Ca3Re2N6 in I4/mmm was studied in GGA-PBEsol, where its unit cell volume equals 282.5 Å³ and its number of formula units Z equals 2.
Within GGA-PBEsol, Co5Ni2Si2Ge2 in P3m1 is found to have a volume of the conventional unit cell of 124.6 Å³, a number of formula units Z of 1 and a volume per atom of 11.33 Å³.